Computed values

Q: What does r²SCAN+U give for TiMnTeO<sub>6</sub> (P-31c, #163) (T = 300 K)?
A: The median free path (heat carriers) is 23 nm, the median speed (heat carriers) is 3.2 km/s and the median lifetime (heat carriers) is 7.5 ps.

Task: estimate the r²SCAN+U result for the magnesium vanadium oxide MgV<sub>4</sub>O<sub>10</sub> (P-1, #2) (T = 600 K).
Answer: median free path (heat carriers) 20 nm, median speed (heat carriers) 3.5 km/s and median lifetime (heat carriers) 5.0 ps

Task: estimate the r²SCAN result for the strontium copper zinc oxide Sr<sub>9</sub>Cu<sub>2</sub>Zn<sub>4</sub>O<sub>14</sub> (C2/m, #12) (T = 300 K).
Answer: median free path (heat carriers) 36 nm, median speed (heat carriers) 2.5 km/s and median lifetime (heat carriers) 14 ps

Q: What does r²SCAN give for quaternary Heusler AlCoFeTi (T = 600 K)?
A: The median free path (heat carriers) is 26 nm, the median speed (heat carriers) is 3.6 km/s and the median lifetime (heat carriers) is 9.1 ps.

Q: What does r²SCAN+U give for BiNiO<sub>5</sub>As (P-1, #2) (T = 300 K)?
A: The median free path (heat carriers) is 53 nm, the median speed (heat carriers) is 2.3 km/s and the median lifetime (heat carriers) is 21 ps.

Task: estimate the r²SCAN result for the barium lanthanum gallium oxide BaLaGaO<sub>4</sub> (P2<sub>1</sub>2<sub>1</sub>2<sub>1</sub>, #19) (T = 600 K).
Answer: median free path (heat carriers) 12 nm, median speed (heat carriers) 2.4 km/s and median lifetime (heat carriers) 4.0 ps

Task: estimate the r²SCAN+rVV10 result for Rh<sub>2</sub>Te<sub>2</sub>IBr (Cm, #8) (T = 600 K).
Answer: median free path (heat carriers) 19 nm, median speed (heat carriers) 1.9 km/s and median lifetime (heat carriers) 8.6 ps

Q: What does r²SCAN give for the barium magnesium fluoride BaMgF<sub>4</sub> (Cmc2<sub>1</sub>, #36) (T = 300 K)?
A: The median free path (heat carriers) is 14 nm, the median speed (heat carriers) is 2.4 km/s and the median lifetime (heat carriers) is 5.5 ps.

Task: estimate the r²SCAN+U+rVV10 result for high-temperature monoclinic CrI<sub>3</sub> (T = 300 K).
Answer: median free path (heat carriers) 27 nm, median speed (heat carriers) 1.5 km/s and median lifetime (heat carriers) 17 ps

Task: estimate the r²SCAN+rVV10 result for the potassium tin antimonide K<sub>8</sub>SnSb<sub>4</sub> (Fd-3m, #227) (T = 300 K).
Answer: median free path (heat carriers) 29 nm, median speed (heat carriers) 1.6 km/s and median lifetime (heat carriers) 15 ps

Q: What does r²SCAN+U give for MgZnMnO4 (Imma, #74) (600 K)?
A: The median free path (heat carriers) is 38 nm, the median speed (heat carriers) is 3.8 km/s and the median lifetime (heat carriers) is 8.2 ps.

Q: What does r²SCAN+rVV10 give for the cesium gallium sulfide CsGa<sub>3</sub>S<sub>5</sub> (P2<sub>1</sub>/c, #14) (T = 300 K)?
A: The median free path (heat carriers) is 28 nm, the median speed (heat carriers) is 1.7 km/s and the median lifetime (heat carriers) is 15 ps.

Q: What does r²SCAN give for the barium magnesium silicide BaMg<sub>5</sub>Si<sub>3</sub> (Cmcm, #63) (T = 300 K)?
A: The median free path (heat carriers) is 9.3 nm, the median speed (heat carriers) is 2.5 km/s and the median lifetime (heat carriers) is 5.5 ps.

Q: What does r²SCAN give for the magnesium zirconium sulfide Mg<sub>6</sub>ZrS<sub>8</sub> (Fm-3m, #225) (T = 600 K)?
A: The median free path (heat carriers) is 9.5 nm, the median speed (heat carriers) is 3.3 km/s and the median lifetime (heat carriers) is 2.5 ps.

Q: What does r²SCAN+U give for congolite (Fe<sub>3</sub>B<sub>7</sub>O<sub>13</sub>Cl) (T = 600 K)?
A: The median free path (heat carriers) is 46 nm, the median speed (heat carriers) is 4.3 km/s and the median lifetime (heat carriers) is 8.0 ps.

Q: What does r²SCAN give for CsNdO2 (P63/mmc) (at 600 K)?
A: The median free path (heat carriers) is 7.2 nm, the median speed (heat carriers) is 2.4 km/s and the median lifetime (heat carriers) is 3.5 ps.

Q: What does r²SCAN give for GaCdPS (R3m, #160) (T = 600 K)?
A: The median free path (heat carriers) is 52 nm, the median speed (heat carriers) is 2.4 km/s and the median lifetime (heat carriers) is 23 ps.

Task: estimate the r²SCAN result for double perovskite TiZnLa<sub>2</sub>O<sub>6</sub> (T = 300 K).
Answer: median free path (heat carriers) 31 nm, median speed (heat carriers) 2.9 km/s and median lifetime (heat carriers) 9.9 ps

Q: What does r²SCAN+rVV10 give for the cesium gold tin sulfide Cs<sub>2</sub>Au<sub>2</sub>SnS<sub>4</sub> (Fddd, #70) (T = 300 K)?
A: The median free path (heat carriers) is 11 nm, the median speed (heat carriers) is 1.0 km/s and the median lifetime (heat carriers) is 9.0 ps.

Task: estimate the r²SCAN result for the magnesium indium oxide MgIn<sub>2</sub>O<sub>4</sub> (Imma, #74) (T = 300 K).
Answer: median free path (heat carriers) 160 nm, median speed (heat carriers) 3.3 km/s and median lifetime (heat carriers) 43 ps

Task: estimate the r²SCAN result for hexagonal Li<sub>3</sub>Sb (P6<sub>3</sub>/mmc, #194) (T = 300 K).
Answer: median free path (heat carriers) 18 nm, median speed (heat carriers) 2.6 km/s and median lifetime (heat carriers) 7.1 ps

Task: estimate the r²SCAN result for the lead magnesium fluoride PbMgF<sub>6</sub> (R-3, #148) (T = 600 K).
Answer: median free path (heat carriers) 9.1 nm, median speed (heat carriers) 2.5 km/s and median lifetime (heat carriers) 3.6 ps

Q: What does r²SCAN give for La4Zr3O12 (P-1) (at 600 K)?
A: The median free path (heat carriers) is 19 nm, the median speed (heat carriers) is 3.0 km/s and the median lifetime (heat carriers) is 5.5 ps.

Q: What does r²SCAN+rVV10 give for ZnSiP (Cm) (at 600 K)?
A: The median free path (heat carriers) is 11 nm, the median speed (heat carriers) is 3.3 km/s and the median lifetime (heat carriers) is 2.8 ps.

Q: What does r²SCAN+U give for the zinc cobalt aluminum oxide ZnCoAl<sub>4</sub>O<sub>8</sub> (F-43m, #216) (T = 300 K)?
A: The median free path (heat carriers) is 110 nm, the median speed (heat carriers) is 4.4 km/s and the median lifetime (heat carriers) is 20 ps.

Task: estimate the r²SCAN result for wurtz-stannite CdLi<sub>2</sub>SiS<sub>4</sub> (T = 600 K).
Answer: median free path (heat carriers) 67 nm, median speed (heat carriers) 2.2 km/s and median lifetime (heat carriers) 20 ps

Q: What does r²SCAN give for the calcium lanthanum gallium oxide CaLaGaO<sub>4</sub> (Pnma, #62) (T = 300 K)?
A: The median free path (heat carriers) is 57 nm, the median speed (heat carriers) is 2.8 km/s and the median lifetime (heat carriers) is 18 ps.

Task: estimate the r²SCAN result for Sc4SeS5 (C2/m) (at 600 K).
Answer: median free path (heat carriers) 12 nm, median speed (heat carriers) 2.6 km/s and median lifetime (heat carriers) 4.3 ps

Q: What does r²SCAN+rVV10 give for the bismuth gallium selenide BiGa<sub>2</sub>Se<sub>4</sub> (P4/nnc, #126) (T = 300 K)?
A: The median free path (heat carriers) is 57 nm, the median speed (heat carriers) is 1.6 km/s and the median lifetime (heat carriers) is 38 ps.

Task: estimate the r²SCAN result for the strontium calcium silicide SrCa<sub>3</sub>Si<sub>2</sub> (Pmc2<sub>1</sub>, #26) (T = 300 K).
Answer: median free path (heat carriers) 18 nm, median speed (heat carriers) 2.6 km/s and median lifetime (heat carriers) 6.6 ps

Task: estimate the r²SCAN+U result for CoLaB<sub>3</sub>O<sub>7</sub> (Cmme, #67) (T = 300 K).
Answer: median free path (heat carriers) 34 nm, median speed (heat carriers) 3.8 km/s and median lifetime (heat carriers) 9.6 ps

Q: What does r²SCAN give for the zirconium palladium gallium antimonide Zr<sub>2</sub>Pd<sub>2</sub>GaSb (I-42d, #122) (T = 600 K)?
A: The median free path (heat carriers) is 33 nm, the median speed (heat carriers) is 2.6 km/s and the median lifetime (heat carriers) is 9.2 ps.